Calculated properties

Calculations on Cd2Be2SeTe3 [No. 156] with PET-OMat-S (machine-learned potential) yield a unit cell volume (8 atoms) of 221.8 Å³. Calculations on vulcanite (CuTe) [Pmmn] with PBE+D3(BJ) yield a unit cell volume of 84.91 Å³ and a number of formula units Z of 2. With PBEsol, we obtain for LiNiGe [No. 129] a volume of the conventional unit cell (6 atoms) of 88.56 Å³. Calculations on Tl2Ca2Te3 [No. 166] with r2SCAN+rVV10 yield a unit-cell volume (hexagonal axes, Z = 3) of 703.5 Å³ and a volume per atom of 33.50 Å³. Calculations on PtZn [R-3m] with MACE-MPA-0 (machine-learned potential) yield a unit-cell volume (hexagonal axes, Z = 3) of 89.84 Å³. With r2SCAN, we obtain for ScCuSi [No. 189] a unit cell volume (9 atoms) of 138.8 Å³. With PBEsol+D3(BJ), we obtain for Al2TeSe4 [I4/m] a unit cell volume of 326.0 Å³ and a number of formula units Z of 2. With HSE06, we obtain for Nd2CoO4 [No. 139] a conventional cell volume (14 atoms) of 193.6 Å³. With revPBE+D3, we obtain for dicalcium cuprate [No. 71] a cell volume of 148.1 Å³ and a number of formula units Z of 2. With MACE-MPA-0 (machine-learned potential), we obtain for FeNi5 [No. 10] a unit cell volume (Z = 1) of 66.49 Å³ and a volume per atom of 11.08 Å³. With vdW-DF-cx, we obtain for SnCdS2 [P4mm] a unit cell volume of 93.42 Å³, a number of formula units Z of 1 and a volume per atom of 23.35 Å³. Calculations on ordered In0.25Ga0.75Sb [No. 38] with PBEsol yield a unit-cell volume (16 atoms) of 481.6 Å³ and a volume per atom of 30.10 Å³. Calculations on BaZrCu [No. 129] with BLYP yield a conventional cell volume of 177.7 Å³ and a number of formula units Z of 2. Calculations on CaMgF4 [No. 63] with PET-MAD-S 1.6 (machine-learned potential) yield a unit cell volume of 308.9 Å³ and a number of formula units Z of 4. With r2SCAN, we obtain for BaSrCoNiO6 [F-43m] (remark: doubtful) a volume of the conventional unit cell (Z = 4) of 459.6 Å³. With r2SCAN, we obtain for W2CoPt9 [No. 123] a cell volume of 180.7 Å³ and a number of formula units Z of 1. With PBEsol, we obtain for Hg3O2 [No. 2] a volume of the conventional unit cell (Z = 1) of 89.45 Å³. Calculations on La2Ir4GaSi3 [No. 115] with PBEsol yield a cell volume of 175.1 Å³ and a number of formula units Z of 1. With r2SCAN, we obtain for B8S15 [Cm] a volume of the conventional unit cell of 1546 Å³ and a number of formula units Z of 2. Calculations on SiGa [No. 119] with PET-OMAD-S (machine-learned potential) yield a conventional cell volume (4 atoms) of 66.26 Å³. Calculations on LuSc3S6 [No. 12] with r2SCAN yield a conventional cell volume (Z = 2) of 437.6 Å³. With AM05, we obtain for Sc3CuAl3Ge2 [No. 189] a conventional cell volume (9 atoms) of 151.9 Å³. With r2SCAN, we obtain for CsNaSnF6 [No. 149] a unit cell volume of 184.7 Å³ and a number of formula units Z of 1. With MACE-MPA-0 (machine-learned potential), we obtain for PtPd2Ni [No. 160] a unit cell volume (hexagonal axes) of 347.4 Å³ and a number of atoms in the cell of 24.